DFT (PBEsol) run on Sr2TiSnO6 in P4/mmm finished: conventional cell volume (Z = 1) = 125.9 Å³
r2SCAN meta-GGA run on Mg8Ag6AlIn in I4/mmm finished: volume of the conventional unit cell = 600.4 Å³, number of atoms in the cell = 32
HSE06 hybrid DFT run on ZnZrF6 in R-3 finished: cell volume V (hexagonal axes) = 394.7 Å³, number of atoms in the cell = 24
r2SCAN meta-GGA run on cubic boron arsenide finished: unit cell volume (Z = 4) = 109.4 Å³
r2SCAN meta-GGA run on tetragonal Ni2Pt in I4_1/amd, #141 finished: conventional cell volume = 295.7 Å³, number of formula units Z = 8
MACE-MPA-0 (machine-learned potential) run on trigonal HfO2 (hafnium oxide) in P3_221, #154 finished: conventional cell volume (9 atoms) = 206.3 Å³, volume per atom = 22.92 Å³
PET-OMAD-S (machine-learned potential) run on zinc-blende ZnTe finished: unit cell volume (8 atoms) = 224.1 Å³
DFT (PBEsol) run on trigonal MgCdZn4Se6 in P3m1, #156 finished: unit cell volume (12 atoms) = 287.1 Å³
DFT (PBEsol) run on trigonal MgIr2Sn2 in P-3m1, #164 finished: volume of the conventional unit cell (5 atoms) = 93.19 Å³
GFN1-xTB (tight binding) run on trigonal InGaAlP3 in P3m1, #156 finished: unit-cell volume (6 atoms) = 138.6 Å³
DFT (PBEsol) run on monoclinic SiMoO5 in C2/c, #15 finished: cell volume V = 357.1 Å³, number of formula units Z = 4
SevenNet-l3i5 (machine-learned potential) run on rhombohedral CdMnO2 in R-3m, #166 finished: unit cell volume (hexagonal axes) = 150.1 Å³, number of atoms in the cell = 12
optB86b-vdW run on rhombohedral Pb2CGe in R3m, #160 finished: unit cell volume (hexagonal axes) = 310.5 Å³, number of atoms in the cell = 12
DFT-LDA run on hexagonal ordered Sn0.5Ge0.5 in P6_3mc, #186 finished: unit cell volume = 111.0 Å³, number of atoms in the cell = 4, volume per atom = 27.75 Å³
DFT (PBE) run on tetragonal BaPbTi2O6 in I4mm, #107 finished: cell volume V = 285.1 Å³, number of atoms in the cell = 20, volume per atom = 14.25 Å³
r2SCAN meta-GGA run on La2NBr2F in Ibam finished: volume of the conventional unit cell = 535.0 Å³, number of formula units Z = 4